Computed values

| Crystal | Symmetry | Theory | Result |
|---|---|---|---|
| WMoSe3S | P3m1 | GFN1-xTB (tight binding) | unit cell volume (6 atoms) 112.4 Å³ |
| La3Au3SbAs2H3 | R3 | r2SCAN | unit cell volume (hexagonal axes, 36 atoms) 705.3 Å³ |
| Cs3RbSe2 | P-4m2 | r²SCAN+D3(BJ) | unit cell volume (6 atoms) 284.7 Å³ |
| Ti4C3Si | Pmm2 | MS-PBEl | unit-cell volume (8 atoms) 100.1 Å³ |
| SiGe | Imm2 | Tersoff (force field) | cell volume V 255.3 Å³; number of atoms in the cell 12; volume per atom 21.28 Å³ |
| Bi2Se2ICl | P3m1 | r²SCAN+rVV10 | cell volume V 192.7 Å³; number of formula units Z 1 |
| CeNi2B2C | I4/mmm | PET-OMat-S (machine-learned potential) | cell volume V 134.3 Å³; number of atoms in the cell 12; volume per atom 11.19 Å³ |
| Au3InSe4 | Ibam | r²SCAN+rVV10 | unit cell volume 846.4 Å³; number of atoms in the cell 32 |
| K2PdO3 | C2/m | r2SCAN | volume of the conventional unit cell (24 atoms) 337.1 Å³ |
| Fr2AgGaF6 | Fm-3m | r²SCAN+D3(BJ)-ATM | unit cell volume (40 atoms) 697.9 Å³ |
| Li2CdSiTe4 | I-4 | PBEsol+D3(BJ) | unit cell volume (16 atoms) 459.6 Å³ |
| B3 BeTe | - | HSE06 | cell volume 178.3 Å³; number of atoms in the cell 8 |